First-principles data

Crystal  Space group  System  Functional  Remark  Result  expt.
monoclinic TbKGeS4  P21  -  r2SCAN+rVV10  -  m_e*[010] 0.55 m0; m_e* at 2° from a 1.8 m0; effective mass of electrons at an angle of 2° to the normal of the ab plane 35 m0  -
ZnIn2Te3Se  P1  -  r2SCAN+rVV10  -  Zn–Se nearest-neighbor distance 2.47 angstrom; In–Se nearest-neighbor distance 2.63 angstrom; Zn–Te nearest-neighbor distance 2.65 angstrom  -
triclinic RuLa6I10  P-1  -  r2SCAN+rVV10  -  formation energy -1.52 eV/atom  -
Ti2Ni2AlSb  I-42d  electrons  r2SCAN + spin-orbit coupling  The undoped crystal's own electrons and holes change the coefficient by 10 μV/K or more up to 10¹⁸ per cm³ at 600 K and up to 10¹⁹ at 900 K, and the second set's often at heavier doping and lower temperature too. Those values hang on the gap, and on giving electrons and holes the same relaxation time. HSE06 gives these bands a gap of 0.79 eV  thermoelectric power (TEP) at 600 K with doping of 1e+18 per cubic centimetre -508 μV K⁻¹; thermoelectric power (TEP) at 600 K with doping of 1e+19 per cubic centimetre -484 μV K⁻¹; thermoelectric power (TEP) at 600 K with doping of 1e+20 per cubic centimetre -292 μV K⁻¹; thermoelectric power (TEP) at 600 K with doping of 1e+21 per cubic centimetre -118 μV K⁻¹  -
trigonal SnAl2Ga3La3O14  P321  -  DFT-r2SCAN  -  r²SCAN energy gap without spin-orbit interaction 4.49 eV  -
AlB2-type BaGa2  P6/mmm  -  DFT-r2SCAN  -  interband contribution to ε_2 at 0.5 eV 25; interband contribution to ε_2 at 0.75 eV 22; interband contribution to ε_2 at 1 eV 21; interband contribution to ε_2 at 1.25 eV 29; interband contribution to ε_2 at 1.5 eV 16; interband contribution to ε_2 at 2 eV 5.0  -
rhombohedral Sn2Pd4ScY  R-3m  aluminum substituting for tin, substitution level 1/8  DFT-HSE06  -  near-Fermi-level density of states (DOS, window half-width ≈ 0.4 eV) 0.375 states/eV per atom  -
Ir(111) on Ga2O3(010) (β-gallia structure)  -  -  r2SCAN+rVV10 with HSE06 band edges  -  electron barrier height 1.39 eV  Ir on Ga2O3 (β): Schottky barrier for electrons = 1.29 eV (n-type, e-beam evaporated contact, ideality factor 1.45, I-V)